Calculated properties

According to r2SCAN+U, CuTaO₃ [R3̄c] has a unit cell volume (hexagonal axes, 30 atoms) of 331.8 Å³. According to DFT (PBE), Nd₂VB₂ [Pnma] has a unit cell volume of 405.2 Å³, a number of formula units Z of 4 and a volume per atom of 20.26 Å³. According to vdW-DF-cx, Y₂Sc₂O₄(OH)₂Se [Amm2] has a unit cell volume of 344.8 Å³ and a number of formula units Z of 2. At the DFT (r2SCAN) level, CuHf15O32 [P1] shows a unit cell volume of 533.3 Å³ and a number of formula units Z of 1.